rhombohedral GaS (gallium(II) sulfide) (R3m) / r2SCAN+D4 / volume of the unit cell (hexagonal axes, Z = 6) 260.2 Å³
hexagonal Ag1 Cu1 In2 (P-6m2) / HSE12 / conventional cell volume 78.03 Å³ / number of atoms in the cell 4
tetragonal In3 Na1 P2 Te2 (P-4m2) / r2SCAN / conventional cell volume 251.2 Å³ / number of atoms in the cell 8
Rh2Ir3 (I4/mmm) / r2SCAN / cell volume (10 atoms) 140.1 Å³ / volume per atom 14.01 Å³
CrNi6Rh2 (C2/m) / r2SCAN / cell volume V (18 atoms) 209.2 Å³ / volume per atom 11.62 Å³
hexagonal In1 Ni3 Sn5 (P6/mmm) / r2SCAN / volume of the conventional unit cell 186.0 Å³ / number of formula units Z 1 / volume per atom 20.67 Å³
CsIn5S8 (C2/m) / r2SCAN+rVV10 / unit cell volume (28 atoms) 670.6 Å³
cubic Laves phase LaRu2 / HSE06 / unit cell volume (24 atoms) 446.3 Å³
tetragonal Cl1 La3 O4 (P4/mmm) / PBEsol / cell volume 150.9 Å³ / number of formula units Z 1
trigonal Nb10 Pb7 (P-31m) / r2SCAN / volume of the conventional unit cell (17 atoms) 360.5 Å³
orthorhombic dicobalt phosphide / r2SCAN / unit cell volume (Z = 4) 127.3 Å³
TaAl (P4/mmm) / rSCAN / cell volume 33.18 Å³ / number of formula units Z 1 / volume per atom 16.59 Å³
tetragonal Ga1 In1 Zn1 (P4/nmm) / PBEsol / unit-cell volume 115.2 Å³ / number of formula units Z 2 / volume per atom 19.20 Å³
tetragonal Co1 Fe1 Ni2 (P4/mmm) / r2SCAN / conventional cell volume (Z = 1) 43.88 Å³ / volume per atom 10.97 Å³
MgCd3AsSe2I (P1) / PBEsol / conventional cell volume 237.7 Å³ / number of atoms in the cell 8
tetragonal ZnO (zinc oxide) (I4/m) / r2SCAN / unit cell volume 224.3 Å³ / number of formula units Z 8 / volume per atom 14.02 Å³